Computed values

Within r²SCAN+rVV10 with HSE06 band edges, H in an interstitial position (H_i) in MgHgSe2 [#115] (under the most favorable growth conditions for the defect) is found to have a formation energy with Fermi level in mid gap of 1.06 eV. Within r2SCAN, LaMn2P2 [#139] is found to have a shear modulus of 40 GPa and a Young's modulus of 102 GPa. Ti5PdZn2 [#139] was studied in r2SCAN, where its width of hyperbolic range equals 0.00 eV and its mean interband ε2 from 800 to 2500 nm equals 48. Within GW (G₀W₀@PBE), In4AlPAs4 [#44] (at 3 GPa) is found to have a calculated band gap of 1.07 eV. amorphous Hf0.6Al0.4O1.8 in contact with InP was studied in r²SCAN with hybrid band edges (remark: a learned potential made the glass; this method failed its lab check), where its electron barrier equals 2.745 eV and its hole barrier equals 2.508 eV. Within r²SCAN shifted to the HSE06 gap, Li2CaPbCl6 [#146] is found to have an onset of direct absorption at 1 per μm of 5.15 eV, a calculated onset above band gap of 0.01 eV, an onset of direct absorption at 10 per μm of 5.52 eV, a direct absorption at 589 nm of 0.00 per μm and an efficiency of an ideal solar cell 0.5 μm thick by direct absorption of 0.0 %. Within DD-RSH-CAM, H in an interstitial position (H_i) in TaRuAs [#216] (remark: further charges may be stable) is found to have a transition level above valence band (+1/-1) of 1.10 eV and a transition level below conduction band (+1/-1) of 0.01 eV. Within r2SCAN, PbFCl-type PrOCl [#129] is found to have an electron Frohlich coupling of 2.24, an electron polaron binding of 101 meV, an electron polaron mass of 0.80 m_e and a mean longitudinal polar phonon of 44 meV.